Computed values

r2SCAN meta-GGA predicts that RhBiSb (P21/c) has a net moment of 0.00 μB per formula unit.

r²SCAN+rVV10 predicts that Sc2SiSe (I41/amd) has a total magnetic moment of 0.00 μB per formula unit.

revTPSS gives GaAl₄ (P-3m1, No. 164) a magnetic moment of 0.00 μB per formula unit.

LDA (VWN) gives Fe₅SiAs (P4/mmm, No. 123) (remark: another spin order may be lower) a total spin moment of 8.44 μB per formula unit.

r2SCAN meta-GGA predicts that MnFePtCo (P4mm, No. 99) (remark: another spin order may be lower) has a total magnetic moment of 9.37 μB/formula unit.

r²SCAN+rVV10 gives CsCrF6 (R-3) (remark: the magnetic order is undecided) a magnetic moment of 1.00 μB per formula unit.

optB86b-vdW gives PdTeSe (P3m1, No. 156) a net moment of 0.00 μB/formula unit.

DFT (PBEsol) predicts that V3NiS6 (R-3) (remark: another spin order may be lower) has a total magnetic moment of 0.97 μB per formula unit.

r²SCAN+U predicts that fairfieldite (Ca₂Mn(PO₄)₂·2H₂O) has a net moment per formula unit of 0.00 μB.

r²SCAN+rVV10 predicts that KBaBiCl₆ (Pc, No. 7) has a net magnetic moment of 0.00 μB/formula unit.

r2SCAN meta-GGA predicts that Rb₂ThF₆ (P-62m, No. 189) has a total spin moment of 0.00 μB/formula unit.

r2SCAN meta-GGA predicts that Cs₂Ni₂PuS₄ (C2/m, No. 12) has a total magnetic moment of 2.00 μB per formula unit.

PBE+U gives Ni2PbSnO7 (Ima2) (remark: another spin order may be lower) a net magnetic moment of 1.99 μB per formula unit.

r2SCAN meta-GGA predicts that Ba3MnNb2O9 (P-3m1) has a net moment of 0.00 μB/formula unit.

r²SCAN+U predicts that NiMnTeO₆ (P4₂nm, No. 102) has a total spin moment of 5.00 μB/formula unit.

HSEsol predicts that RbPd₂S₂ (P-6m2, No. 187) has a magnetic moment per formula unit of 0.00 μB.

BEEF-vdW predicts that Ag₂MoBr₆ (R-3, No. 148) has a total spin moment of 2.00 μB/formula unit.

r2SCAN meta-GGA gives Y3MgAl (P42nm) a total spin moment per formula unit of 0.89 μB.

r²SCAN+rVV10 predicts that AcAlCl₆ (R3, No. 146) has a total spin moment of 0.00 μB per formula unit.

r2SCAN meta-GGA predicts that LiLa₄NiO₈ (Cmmm, No. 65) (remark: other calculations of this phase find no net moment) has a total magnetic moment per formula unit of 0.99 μB.

DFT (PBE) predicts that Co₂NiC (I-42m, No. 121) (remark: another spin order may be lower) has a total spin moment of 2.26 μB/formula unit.

r²SCAN+rVV10 gives NbBS (P-6m2, No. 187) a magnetic moment per formula unit of 0.00 μB.

r²SCAN+U gives Cu₄Mg₃MoO₈ (R-3m, No. 166) a magnetic moment of 0.00 μB/formula unit.

r2SCAN meta-GGA gives CaTa₂O₄ (P-6m2, No. 187) a total magnetic moment of 0.00 μB/formula unit.

DFT (PBE) gives FeMn₂Sn₂ (Pnma, No. 62) (remark: another spin order may be lower) a net magnetic moment of 7.1 μB/formula unit.

r²SCAN+rVV10 gives ZrWMoO7 (P-1) a net magnetic moment of 0.00 μB per formula unit.

r²SCAN+rVV10 gives BaSn (Pm-3m, No. 221) a net magnetic moment per formula unit of 0.00 μB.

HSE06 hybrid DFT gives PbReF₆ (R-3, No. 148) (remark: another spin order may be lower) a total magnetic moment per formula unit of 3.00 μB.

r²SCAN+rVV10 predicts that Zr₂SiSe₆ (P-1, No. 2) has a magnetic moment of 0.00 μB/formula unit.

r2SCAN meta-GGA gives NiPd₃Zn (P4/nmm, No. 129) (remark: the magnetic order is undecided) a net magnetic moment per formula unit of 0.00 μB.

mBEEF gives ZrVSe3Te (P3m1) (remark: another spin order may be lower) a total spin moment of 1.22 μB/formula unit.

r2SCAN meta-GGA gives Li₂PtAl (F-43m, No. 216) a total magnetic moment per formula unit of 0.00 μB.